First-principles data

Ba4SrZn5 (space group P4/mmm); r²SCAN; nearest-neighbour bond length d(Sr–Zn) 3.39 Å; nearest-neighbour bond length d(Ba–Zn) 3.51 Å
La2Si2O7 (lanthanum pyrosilicate) (space group P1), at 600 K; r²SCAN; third-order anharmonic force in classically sampled thermal configurations as a percent of the harmonic force 19; percentage contribution of four-phonon processes to the scattering of heat-carrying phonons 21; off-diagonal contribution to lattice thermal conductivity in percent 40